Calculated properties

compound & space group & method & cell volume [Å³] & number of formula units Z \\
\hline
tetragonal CaGe$_2$Rh$_2$ & I4/mmm & DFT-r2SCAN & 178.6 & 2 \\